{"formula": "CoAl6", "sg": "Fmmm", "xc": "r2SCAN meta-GGA", "computed energy band gap [eV]": 0.0}